r2SCAN+rVV10 gives Ba6Bi3O(221) surface [Cmc2_1] (Ba termination above 2 Ba) an E_vac − EF of 2.21 eV.